Computed values

Formula; Symmetry; Functional; Result
Ti2N2O; Cmc2_1, no. 36; DFT (PBEsol); cell volume (20 atoms) 324.8 Å³
Hf2IrGe; P2_1/m, no. 11; r2SCAN meta-GGA; "unit cell volume 150.0 Å³; number of atoms in the cell 8"
Hg3Zn2SeTe4; Cm, no. 8; Stillinger-Weber (force field); "unit cell volume 604.5 Å³; number of formula units Z 2; volume per atom 30.22 Å³"
Li2CN2; I4/mmm, no. 139; DFT (PBEsol); cell volume V (10 atoms) 116.3 Å³
GaAl6BP8; P-42m, no. 111; PET-OMAD-S (machine-learned potential); "volume of the conventional unit cell 306.2 Å³; number of atoms in the cell 16; volume per atom 19.14 Å³"
ZrSi2; Cmcm, no. 63; r2SCAN meta-GGA; "volume of the unit cell 201.1 Å³; number of atoms in the cell 12"
CaCdSiS4; I-4; r2SCAN meta-GGA; volume of the unit cell (Z = 2) 375.2 Å³
NaTaO3; Cmcm, no. 63; DFT (PBEsol); "unit cell volume (Z = 8) 473.6 Å³; volume per atom 11.84 Å³"